compound; space group; theory; result
CsLiY₂O₄; Cmcm; r2SCAN meta-GGA; "energy above hull 0.0 meV/atom; cohesive energy 5.77 eV/atom; density 5.21 g/cm³"
RbCeIn₂Br₆; R3; r2SCAN+U; "energy above hull 48 meV/atom; density 3.77 g/cm³"
Ca₂MgAl₂Si₃O₁₂; P1; r2SCAN meta-GGA; "energy above hull 15 meV/atom; cohesive energy 6.30 eV/atom; density 3.37 g/cm³"
LiLuTeS; P3m1; r2SCAN+rVV10; "energy above hull 54 meV/atom; cohesive energy 4.68 eV/atom; density 5.63 g/cm³; formation energy with spin-orbit coupling -1.722 eV/atom"
ZnScInO4; Imma; r2SCAN meta-GGA; "energy above hull 57 meV/atom; cohesive energy 5.20 eV/atom; density 5.58 g/cm³"
C₇H₅CuN₃O₂; Pnma; r2SCAN+rVV10; "energy above hull 318 meV/atom; cohesive energy 5.09 eV/atom; density 2.03 g/cm³"
C₃H₇N₅O₆; P-1; r2SCAN+rVV10; "energy above hull 285 meV/atom; cohesive energy 4.38 eV/atom; density 1.84 g/cm³"
YAuO2; R-3m; r2SCAN meta-GGA; "energy above hull 60 meV/atom; cohesive energy 5.75 eV/atom; density 8.00 g/cm³; formation energy with spin-orbit coupling -2.435 eV/atom"